Task: estimate the r²SCAN result for B2 CuPd (T = 600 K).
Answer: wavenumber below which vibrational modes carry 50% of the heat current 79 cm⁻¹ and wavenumber below which vibrational modes carry 90% of the heat current 180 cm⁻¹

Task: estimate the r2SCAN+rVV10 result for an InP(100) [F-43m]/DyCl3(001) [Cmcm] stack, coincidence cell 2.
Answer: interfacial work of separation 0.181 J m⁻², minimum distance across the interface d_min 3.15 Å and interface dipole (ID) 0.386 eV

Task: estimate the r2SCAN+U result for Ba2O9V3 [No. 4] (T = 300 K).
Answer: a-axis κ_ph within one 100 nm crystallite 0.63 W/m-K, lattice thermal conductivity κ_L of an individual 100 nm crystallite along the b axis 1.0 W/m-K and phonon thermal conductivity in the c direction inside one 100 nm grain 0.77 W/m-K

Task: estimate the HSE06 with spin–orbit coupling result for mobile electrons in Ba3SSe2 [No. 164].
Answer: thermopower at 900 K for a doping level of 1e+18 cm⁻³ -639 μV K⁻¹, thermopower at 900 K for a doping level of 1e+19 cm⁻³ -441 μV K⁻¹, thermopower at 900 K for a doping level of 1e+20 cm⁻³ -248 μV K⁻¹ and thermopower at 900 K for a doping level of 1e+21 cm⁻³ -87 μV K⁻¹

Q: What does r2SCAN+rVV10 give for C10H10N4O [No. 9]?
A: The distance to the convex hull is 303 meV per atom, the atomisation energy per atom is 4.90 eV per atom and the theoretical density is 1.44 g/cc.

Q: What does r²SCAN give for Na3PuS6Sc2 [No. 12]?
A: The average Bader charge of Na is 0.86 e, the average Bader charge of Sc is 1.89 e, the average Bader charge of Pu is 1.82 e and the average Bader charge of S is -1.36 e.

Q: What does r²SCAN give for La12Mg3Y [No. 123]?
A: The shortest La–La bond length is 3.62 Å, the d_NN(La–Mg) is 3.64 Å and the d_NN(La–Y) is 3.67 Å.

Q: What does r²SCAN give for ZrTi3Ni2 [C2/m]?
A: The d_NN(Ti–Ni) is 2.34 Å and the d_NN(Zr–Ni) is 2.63 Å.